Calculated properties

Formula	Functional	Remark	Specific heat capacity in the harmonic approximation at 500 K [kJ/(kg K)]	Specific heat capacity in the harmonic approximation at 600 K [kJ/(kg K)]
a-Fe67Zr20B13	r²SCAN	a learned potential made the glass	0.415	0.420